Calculated properties

Compound  Symmetry  System  Theory  Linear specific heat coefficient γ [mJ/(mol K²)]
CoMoNiW  P4/nmm, no. 129  SL with (m, n) = (1, 1)  PBEsol+DMFT  10.836